Calculated properties

compound & space group & system & theory & PBEsol+U+V band gap [eV] \\
\hline
MnTiO4 & Cmmm & element: Mn & PBEsol+U+V (U and V by linear response) & 1.30 \\